Computed values

| Compound | Symmetry | System | Functional | Calculated band gap Eg [eV] | measured |
|---|---|---|---|---|---|
| AlBN2 | Pmc2_1 | - | optPBE-vdW | 4.29 | - |
| Cd2BaS3 | Immm | - | DFT-HSE06 | 1.83 | - |
| Ti2ZrO6 | Cm | under 2.5 GPa pressure | DFT-HSE06 | 4.76 | - |
| Ru5V4Zr(1 1 0) surface | P4/mmm | 4.2 Å thick film | DFT-HSE06 | 0.00 | - |
| LaHSiO3 | P-62c | - | DD-r²SCANH with spin-orbit coupling | 7.13 | - |
| SrCaMgAsP | Cmc21 | - | GW (G0W0 from r²SCAN) | 2.25 | - |
| Sn2Bi2Te5 | P-3m1 | - | HSE06+D3 | 0.48 | - |
| U3CdRb2S8 | R3m | - | DFT-HSE06 | 2.16 | - |
| InAgGeTeS3 | P1 | - | evGW0@r²SCAN | 2.47 | - |
| GeTe2 | C2/c | - | DFT-HSE06 | 0.00 | GeTe2 (phase not stated): optical gap = 0.81 eV (film, annealed at 160 °C, partly crystallised, Tauc plot) |
| PtPd5 | P-6m2 | - | HISS | 0.00 | - |
| Sr2CoO2Cl2 | I4/mmm | - | GW (G0W0 from r²SCAN) | 3.24 | - |